{"compound": "AgO2Sc", "space_group": "P6_3/mmc", "method": "r2SCAN", "heat capacity Cv at 50 K [J/(mol K)]": 18.4, "heat capacity Cv at 100 K [J/(mol K)]": 36.4, "heat capacity Cv at 200 K [J/(mol K)]": 65.2, "heat capacity Cv at 298 K [J/(mol K)]": 80.0, "heat capacity Cv at 600 K [J/(mol K)]": 94.0, "heat capacity Cv at 1000 K [J/(mol K)]": 97.6}
{"compound": "V3CoGaTe8", "space_group": "R3m", "method": "PBEsol+DMFT", "remark": "doubtful: the cell's symmetry or starting geometry may have kept it from a lower structure", "electronic specific heat coefficient [mJ/(mol K²)]": 109.72}